Computed values

V$_{3}$W$_{3}$Mo$_{2}$ (Immm)
functional: r²SCAN
V 3d orbital occupancy per atom: 3.9
band center ε_3d − E$_{F}$ of occupied V states: -1.70 eV
W 5d orbital occupancy per atom: 5.0
band center ε_5d − E$_{F}$ of occupied W states: -2.31 eV
Mo 4d orbital occupancy per atom: 5.3
band center ε_4d − E$_{F}$ of occupied Mo states: -2.62 eV